Calculations on Mg2SbN (space group P6_3/mmc, no. 194) with HSE06 yield a calculated Eg of 0.0 eV. Calculations on Sc3ZnC2 (space group P6_3/mmc, no. 194) with r2SCAN yield an unscreened Drude plasma energy of 3.30 eV, a minimum unscreened plasma energy over polarizations of 1.52 eV, an energy of the lowest plasmon mode of 12.12 eV, a plasmonic figure of merit −ε′/ε″ at 633 nm of 0.04, a solar absorptance of an opaque sample of 47 % and a T_lum (film thickness 10 nm) of 29 %.